First-principles data

[r²SCAN] rhombohedral MgPb2ZnTe4 (space group R3m): conventional cell volume (hexagonal axes) = 910.9 Å³, number of formula units Z = 3
[PET-MAD-S 1.6 (machine-learned potential)] orthorhombic Sc4N2Te3 (space group Pnma): conventional cell volume = 816.8 Å³, number of formula units Z = 4, volume per atom = 22.69 Å³
[HSE06] tetragonal SrRuO3 (space group I4/mcm): conventional cell volume (Z = 4) = 239.0 Å³
[MS0] orthorhombic BaAu2SiSe4 (space group I222): conventional cell volume = 450.7 Å³, number of formula units Z = 2, volume per atom = 28.17 Å³
[optB88-vdW] rhombohedral RbLaS2 (space group R-3m): conventional cell volume (hexagonal axes, Z = 3) = 369.4 Å³, volume per atom = 30.78 Å³
[r²SCAN] ilmenite-type ZnSnO3 (space group R-3): conventional cell volume (hexagonal axes, Z = 6) = 341.9 Å³, volume per atom = 11.40 Å³
[r²SCAN] rhombohedral LuHf2TaC4 (space group R-3m): conventional cell volume (hexagonal axes, Z = 6) = 599.5 Å³
[PBE] Mn3IrN (space group P-4m2): conventional cell volume = 57.40 Å³, number of atoms in the cell = 5
[GAM] trigonal SrMgZn2Al2 (space group P-3m1) (remark: doubtful: it relaxed to a cell whose proportions differ from the given one's by over 8%): conventional cell volume = 126.3 Å³, number of atoms in the cell = 6
[RPBE] infinite-layer CaFeO2 (space group P4/mmm): conventional cell volume (Z = 1) = 49.73 Å³, volume per atom = 12.43 Å³
[EAM (force field)] cubic Ag (space group Fm-3m): conventional cell volume (4 atoms) = 68.42 Å³, volume per atom = 17.11 Å³
[r²SCAN+rVV10] monoclinic Cs6Au2OBr2 (space group C2/m): conventional cell volume = 986.9 Å³, number of formula units Z = 2
[r²SCAN] monoclinic Mg3Ta2O8 (space group C2/c): conventional cell volume (Z = 4) = 640.1 Å³
[PBEsol] orthorhombic WTiSi (space group Pmmn): conventional cell volume = 91.16 Å³, number of atoms in the cell = 6
[r²SCAN+SOC] Pb2Sn2MgTe5 (space group R3m): conventional cell volume (hexagonal axes) = 970.7 Å³, number of formula units Z = 3
[r²SCAN] monoclinic ordered Zn0.2Cd0.8Se0.2S0.2Te0.6 (space group Cm): conventional cell volume (20 atoms) = 605.9 Å³, volume per atom = 30.30 Å³
[PET-OMat-S (machine-learned potential)] trigonal BaW2O6 (space group P-31m): conventional cell volume = 147.5 Å³, number of formula units Z = 1
[PBEsol] tetragonal La2AuAgSb4 (space group P-4m2): conventional cell volume = 203.0 Å³, number of formula units Z = 1
[optB88-vdW] orthorhombic CaCo2SiP (space group Fmm2): conventional cell volume (20 atoms) = 292.2 Å³, volume per atom = 14.61 Å³
[TM] cubic LiYRhP (space group F-43m): conventional cell volume (16 atoms) = 243.9 Å³, volume per atom = 15.24 Å³
[r²SCAN+rVV10] orthorhombic Na2SrHgSb2 (space group Pmc2_1): conventional cell volume (Z = 2) = 347.3 Å³, volume per atom = 28.94 Å³
[r²SCAN+rVV10] trigonal Ca4Ta2O9 (space group P-3c1): conventional cell volume (30 atoms) = 399.6 Å³
[PET-MAD-S 1.6 (machine-learned potential)] sulvanite Cu3TaS4: conventional cell volume (8 atoms) = 166.1 Å³
[vdW-DF3-opt1] Zr4InC2Se (space group P-6m2): conventional cell volume (8 atoms) = 137.0 Å³
[SevenNet-l3i5 (machine-learned potential)] InGaAlP3 (space group C2221): conventional cell volume = 543.9 Å³, number of formula units Z = 4
[r²SCAN] rhombohedral LiFe6Ge4 (space group R-3m): conventional cell volume (hexagonal axes, Z = 3) = 433.6 Å³
[PBEsol] trigonal TaMo4CN4 (space group P3m1): conventional cell volume = 100.9 Å³, number of formula units Z = 1
[BEEF-vdW] tetragonal TaVCrRu (space group P4mm): conventional cell volume = 57.01 Å³, number of formula units Z = 1
[PET-OMat-S+D3(BJ) (machine-learned potential)] triclinic AsCl2Br (space group P1): conventional cell volume (Z = 1) = 125.4 Å³
[PBEsol] tetragonal PbSnSe2 (space group P4/mmm): conventional cell volume (4 atoms) = 109.8 Å³, volume per atom = 27.45 Å³
[PBEsol] orthorhombic TaNb3Au (space group Cmmm): conventional cell volume (20 atoms) = 347.0 Å³
[PBE+D3(BJ)] hexagonal HfSSe (space group P6_3mc) (remark: doubtful): conventional cell volume = 139.3 Å³, number of formula units Z = 2